Rb2Ga2Br5Cl (P1) by DFT-HSE06 (remark: doubtful: it includes the strain energy of another functional's geometry) => formation energy referenced to the C2/m phases of RbGaCl₃ and RbGaBr₃ -0.048 meV atom⁻¹